Simulation summary

formula	symmetry	system	theory	remark	mean electron effective mass [m_e]
CaAc2VO6	P21/c	-	r²SCAN+U	-	3.10
C14H15FN4O4	P-1	-	r²SCAN+rVV10	-	10.00
BaMg2S3	Immm	-	DFT (r2SCAN)	-	0.45
neodymium samarium bromide (NdSmBr3)	C2/m	-	r²SCAN+rVV10	-	1.60
C30H44N2O4	P-1	-	r²SCAN+rVV10	-	30.00
calcium scandium fluoride (CaScF5)	Immm	-	DFT (r2SCAN)	-	3.70
Pb2Cd4Se3Te3	Cm	P = 4.5 GPa	DFT (r2SCAN)	-	0.31
Ga5Al3Se7S	P3m1	sheared by +4.5% between the [11-20] and [0001] axes	rev-vdW-DF2	-	0.20
Li2GeS3	Imm2	-	DFT (PBEsol)	-	0.42
strontium gold tin sulfide (SrAu2SnS4)	I222	-	DFT (PBEsol)	doubtful	0.40
cesium lead bromide (Cs6PbBr8)	R-3	-	r²SCAN+rVV10	-	3.50
SrLaAuTe3	Cmcm	-	r²SCAN+rVV10	-	0.73